1. In2VSe4 [P-3m1]: the RPA on the spins' coupling (on r2SCAN+U's orbitals) (remark: too small to rank the orders) energy of antiparallel relative to parallel spins in the random phase approximation 0.0 meV per magnetic atom
2. MnF2 [Pbcn]: the RPA on the spins' coupling (on r2SCAN+U's orbitals) energy of antiparallel relative to parallel spins in the random phase approximation -17 meV per magnetic atom, exchange coupling J through a single anion (RPA) -2.1 meV
3. FeCrF7 [I4/m]: the RPA on the spins' coupling (on r2SCAN+U's orbitals) energy of antiparallel relative to parallel spins in the random phase approximation -47 meV per magnetic atom